First-principles data

| crystal | symmetry | functional | remark | result |
|---|---|---|---|---|
| CrHfN2 | P3m1 | r2SCAN | not the ground state | total spin moment per formula unit 2.66 μB |
| Au2Pd5O8 | P21/c | PBEsol | - | total spin moment per formula unit 0.00 μB |
| Fe3CoPtNi | P4mm | LDA | another spin order may be lower | total spin moment 10.58 μB/formula unit |
| InPd3Si4 | C2/m | r2SCAN | - | net magnetic moment 0.00 μB/formula unit |